Simulation summary

| formula | symmetry | case | functional | remark | result |
|---|---|---|---|---|---|
| monoclinic Ba2BiSbO6 | - | substitutional Co impurity at the Sb site (Co(Sb)) | r²SCAN with HSE06 band edges | further charges may be stable | 0–0 transition energy for electron capture starting from charge state -1 1.54 eV; lattice relaxation energy for electron capture by the -1 charge state 0.47 eV; mean phonon energy Eph for capture of an electron by the -1 charge state 57 meV; Huang–Rhys factor (lower bound) for electron capture in the -1 charge state 8.4; emission peak energy for radiative electron capture in charge state -1 1.07 eV |
| Sn5W8O22 | P63/m | S on O's site, site 2a at 0 0 0.25, in the growth that favours it most | r²SCAN with HSE06 band edges | - | defect formation energy of the 0 charge state for EF at the valence band edge 1.23 eV |
| C8H11ClN4S | P-1 | - | r²SCAN+rVV10 | - | V/N 10 Å3/atom |
| SrPbLa2Ni2Ru2O12 | P1 | - | HSE06 hybrid DFT | - | computed Eg^dir 2.11 eV |
| Ta4AlC2 | Cmcm | - | r2SCAN meta-GGA | - | nearest-neighbour Ta–C distance 2.16 Å; nearest-neighbour Ta–Al distance 2.60 Å |
| Cu2HgSiTe3S | Cm | - | HSE06 with spin–orbit coupling | - | Seebeck coefficient at zero doping and 600 K with 1/τ(E) ∝ DOS(E) -457 μV/K; Seebeck coefficient at zero doping and 900 K with 1/τ(E) ∝ DOS(E) -349 μV/K |
| MgCdTe2 | Cm | substitutional Co impurity at the Mg site (Co(Mg)), site at 0.25 0 0.75, multiplicity 2, Wyckoff letter a | r²SCAN+rVV10 with HSE06 band edges | - | trap level Et − Ev (−/0) 1.82 eV; trap depth Ec − Et (−/0) 0.57 eV |
| PtCrSnO6 | P42nm | at 600 kelvin | r2SCAN meta-GGA | - | intragrain lattice thermal conductivity along a for a grain size of 100 nm 7.2 W/m·K; κL ∥ b (within one 100 nm grain) 7.2 W/m·K; lattice contribution to the thermal conductivity along c within one grain of size 100 nm 6.5 W/m·K |